DFT results

Chevrel-phase YMo6Se8
functional: r²SCAN
absorption of a small sphere in water (400 to 700 nm): 6.9 μm²/μm³
absorption of a small sphere in water (700 to 1350 nm): 1.4 μm²/μm³

PtCuAl3 (P2_1/m)
functional: r²SCAN
absorption of a small sphere in water (400 to 700 nm): 17 μm²/μm³
absorption of a small sphere in water (700 to 1350 nm): 5.0 μm²/μm³

LuAu4 (I4/m)
functional: r²SCAN
absorption of a small sphere in water (400 to 700 nm): 17 μm²/μm³
absorption of a small sphere in water (700 to 1350 nm): 4.2 μm²/μm³

BaCa2LaNi (P4/mmm)
functional: r²SCAN
absorption of a small sphere in water (400 to 700 nm): 30 μm²/μm³
absorption of a small sphere in water (700 to 1350 nm): 7.5 μm²/μm³

CaZn11Al (C2/m)
functional: r²SCAN
absorption of a small sphere in water (400 to 700 nm): 7.6 μm²/μm³
absorption of a small sphere in water (700 to 1350 nm): 2.6 μm²/μm³

Ca2Rh4ZnAs3 (P-4m2)
functional: r²SCAN
absorption of a small sphere in water (400 to 700 nm): 22 μm²/μm³
absorption of a small sphere in water (700 to 1350 nm): 5.3 μm²/μm³

AgCu2MnS4 (I-42m)
functional: r²SCAN
absorption of a small sphere in water (400 to 700 nm): 16 μm²/μm³
absorption of a small sphere in water (700 to 1350 nm): 25 μm²/μm³

ScMg2Pd9 (P4/mmm)
functional: r²SCAN
absorption of a small sphere in water (400 to 700 nm): 15 μm²/μm³
absorption of a small sphere in water (700 to 1350 nm): 7.0 μm²/μm³